DFT results

When Al on Sn's site in ilmenite-type ZnSnO3 (space group R-3) is calculated with r²SCAN with HSE06 band edges (remark: further charges may be stable), the no-phonon line energy for electron trapping by the defect in charge state 0 is 2.14 eV, the Franck–Condon shift for electron capture at charge 0 is 1.17 eV, the average phonon energy ⟨ħω⟩ for electron trapping at a defect of charge 0 is 53 meV, the lower bound on the HR factor for electron capture at charge 0 is 21.8, the classical electron capture barrier ΔEb (initial charge 0) is 0.20 eV and the Eem (radiative e⁻ capture, initial charge 0) is 0.97 eV.
We ran r2SCAN meta-GGA on Y3Mg3RhCuAu (space group P-6) and found that its number of 5d electrons per gold atom in filled states is 9.6 and its barycentre of the filled part of the Au 5d band referenced to the Fermi energy is -5.16 eV.
We ran r2SCAN meta-GGA on Ir2InSi (space group P2/m) and found that its mean net atomic charge of Ir from Bader analysis is -1.15 e, its mean net atomic charge of In from Bader analysis is 0.67 e and its mean net atomic charge of Si from Bader analysis is 1.63 e.
We ran r²SCAN+rVV10 on Ba2P7Cl (space group P21/m) (T = 300 K) and found that its κL along a in a single 100 nm grain is 0.42 W/m-K, its lattice contribution to the thermal conductivity along b within one grain of size 100 nm is 0.43 W/m-K and its κL along c in a single 100 nm grain is 0.47 W/m-K.
When Cu2SiTe4 (space group I-42m) is calculated with r²SCAN+rVV10, the mean net atomic charge of Cu from Bader analysis is 0.19 e, the mean net atomic charge of Si from Bader analysis is 0.75 e and the mean net atomic charge of Te from Bader analysis is -0.28 e.
We ran HSE06 hybrid DFT on ordered Sr0.5Ca0.5YAu2Zn2 (space group C2/m) and found that its DOS near EF (about ±0.4 eV) is 0.523 states/eV per atom and its ΔE_mix vs. P-3m1 SrYAu2Zn2 and P-3m1 CaYAu2Zn2 is 3.806 meV/atom.
We ran r2SCAN meta-GGA on Ba2Sr3Al9 (space group R-3m) and found that its mean net atomic charge of Ba from Bader analysis is 0.99 e, its mean net atomic charge of Sr from Bader analysis is 1.25 e and its mean net atomic charge of Al from Bader analysis is -0.64 e.
We ran r2SCAN meta-GGA on Ca2Ag6Al3 (space group R-3c) and found that its optical absorption per unit volume of a small spherical particle in water between 400 and 700 nm is 22 μm²/μm³ and its optical absorption per unit volume of a small spherical particle in water between 700 and 1350 nm is 4.0 μm²/μm³.
When Rb substituting for Sr in SrMgSe2 (space group R-3m) (1 in 7) is calculated with mTASK, the theoretical maximum bandgap in the neighbourhood of the Fermi energy is 4.303 eV and the theoretical electronic gap between occupied and empty levels is 0.000 eV.
When the HfZn3(21-30) surface (space group P63/mmc) is calculated with r2SCAN meta-GGA, the surface energy is 1.49 J m⁻².
We ran r²SCAN+rVV10 on RbHoO2(0001)/SiC2N4(110) and found that its work of separation (WoS) is 0.23 J m⁻², its shortest interatomic distance across the interface is 2.95 Å and its interface dipole is -4.42 eV.
We ran r²SCAN+rVV10 on the GaAsSe3(010) surface (space group Cmc21) and found that its surface energy is 0.15 J m⁻².